DFT results

At the PET-OMat-S (machine-learned potential) level, TiTaCr2C4 (space group R-3m) shows a unit cell volume (hexagonal axes, Z = 3) of 233.8 Å³ and a volume per atom of 9.741 Å³.
According to r2SCAN, CaPdN (space group P42/mmc) has a unit-cell volume (6 atoms) of 99.73 Å³.
According to PBEsol, SiC2N4 (space group Pn-3m) has a cell volume (14 atoms) of 298.0 Å³ and a volume per atom of 21.29 Å³.
At the r2SCAN level, ZrTiCoGe (space group Pmc21) shows a unit-cell volume (8 atoms) of 130.2 Å³ and a volume per atom of 16.27 Å³.
At the r2SCAN level, TiAs2 (space group Pnma) shows a unit cell volume (12 atoms) of 202.1 Å³.
At the LDA level, YAl3N4 (space group C2/m) shows a unit cell volume (16 atoms) of 156.2 Å³.
At the SevenNet-0 (machine-learned potential) level, ordered Sn0.5Si0.5O2 (space group P21) shows a volume of the unit cell of 229.0 Å³, a number of atoms in the cell of 12 and a volume per atom of 19.08 Å³.
According to HSE06, Pd2Cl5F3 (space group Cm) has a cell volume V of 397.5 Å³, a number of formula units Z of 2 and a volume per atom of 19.88 Å³.
According to PET-OMAD-S (machine-learned potential), Ca2CdTe3 (space group Immm) has a conventional cell volume (12 atoms) of 358.5 Å³.
At the r2SCAN level, CrMnNi2 (space group I4/mmm) shows a unit cell volume of 93.84 Å³ and a number of atoms in the cell of 8.
According to r2SCAN, LiGdCl4 (space group I41/a) has a cell volume (24 atoms) of 552.2 Å³.
At the r2SCAN level, La2Cd2AsPO2 (space group P4mm) shows a unit cell volume (Z = 1) of 163.0 Å³.
According to optB86b-vdW, MgCd2HgTe4 (space group P-42m) has a unit cell volume of 279.6 Å³ and a number of formula units Z of 1.
At the PET-OMat-S (machine-learned potential) level, La2NiZnSi2 (space group Pmm2) shows a volume of the unit cell (6 atoms) of 129.4 Å³.
At the PBE level, V2Se8I (space group I422) shows a unit cell volume (Z = 4) of 1197 Å³.
According to r2SCAN, Na4Li7Cu3SiTe9 (space group C2221) has a cell volume of 2332 Å³ and a number of atoms in the cell of 96.
According to r2SCAN, Rb2CuVO4 (space group C2/c) has a unit cell volume of 649.0 Å³, a number of atoms in the cell of 32 and a volume per atom of 20.28 Å³.
According to PBE+D3(BJ), diphosphorus trisulfide (P2S3) (space group P-1) has a cell volume V (Z = 4) of 441.9 Å³.
According to HSE06, barium zirconate (BaZrO3) (space group R-3c) has a volume of the conventional unit cell (hexagonal axes) of 441.9 Å³ and a number of formula units Z of 6.
At the LDA level, ZrTaS3Te (space group P3m1) shows a unit-cell volume (6 atoms) of 123.0 Å³.
According to AM05, V6OsGe (space group Pm-3) has a volume of the conventional unit cell of 105.0 Å³, a number of atoms in the cell of 8 and a volume per atom of 13.12 Å³.
According to r2SCAN+U+rVV10, FeMoO4Br (space group P4/nmm) has a unit cell volume of 246.5 Å³, a number of formula units Z of 2 and a volume per atom of 17.61 Å³.
At the GFN1-xTB (tight binding) level, Ga2Al2In3P7 (space group Imm2) shows a volume of the conventional unit cell (28 atoms) of 657.4 Å³.
At the r2SCAN+rVV10 level, Ba2HgO2I2 (space group C2/m) shows a unit cell volume of 401.9 Å³ and a number of formula units Z of 2.